Task: estimate the the single-layer tool (HSE06, on r²SCAN+D4's structure) result for GeAs2Se4 (R-3m).
Answer: band gap of a free layer in HSE06 0.99 eV